Simulation summary

Within DFT-HSE06, Zr2O [P42/mnm] is found to have a unit-cell volume (6 atoms) of 94.99 Å³.
RuCo4Ni3 [Pmmm] was studied in DFT-PBEsol, where its unit-cell volume (8 atoms) equals 85.88 Å³.
Within MACE-MPA-0 (machine-learned potential), chalcopyrite ZnGeSb2 [I-42d] is found to have a unit-cell volume (16 atoms) of 470.1 Å³.
Within DFT-r2SCAN, Ti5ZnIn2 [I4/mmm] is found to have a unit-cell volume of 285.0 Å³ and a number of formula units Z of 2.